Li2AgUBr8 (P-1) by r²SCAN+U => centroid of the occupied Br 4p PDOS (E_VBM = 0) -2.15 eV
rubidium lead vanadium sulfide (RbPbVS4) (P21/m) by r²SCAN+rVV10 => centroid of the occupied V 3d PDOS (E_VBM = 0) -2.20 eV, electron occupation of the 3p subshell per sulfur atom 4.6, centroid of the occupied S 3p PDOS (E_VBM = 0) -1.74 eV